First-principles data

Calculations on Cr3Te in #225 with MACE-MPA-0 (machine-learned potential) yield a cell volume of 216.7 Å³ and a number of formula units Z of 4.
With PET-OMat-S (machine-learned potential), we obtain for Pt2Ni2AgRu3 in #1 a cell volume of 223.3 Å³ and a number of atoms in the cell of 16.
Calculations on Ta2GaC MAX phase in P63/mmc with GGA-PBEsol yield a volume of the conventional unit cell of 111.7 Å³, a number of atoms in the cell of 8 and a volume per atom of 13.96 Å³.
With HSE03, we obtain for Fr2AgGaF6 in #225 a unit cell volume of 729.6 Å³ and a number of atoms in the cell of 40.